We ran AMSET without the carriers' screening of phonons (r2SCAN's bands fitted to HSE06's, with spin-orbit coupling) on In2S3 (space group R3m) (temperature: 300, bands: hse06, carriers: electrons, doping: 19) and found that its Seebeck coefficient with 10¹⁹ electrons per cm³ at 300 K by AMSET is -117 μV/K, its peak power factor with electrons at 300 K by AMSET is 2.1 μW/(cm K²), its peak power factor with electrons at 300 K by AMSET along the best axis is 2.3 μW/(cm K²), its ratio of the best axis's peak power factor with electrons at 300 K by AMSET to the worst axis's at that doping is 1.2 and its peak figure of merit with electrons at 300 K for an assumed lattice is 0.06.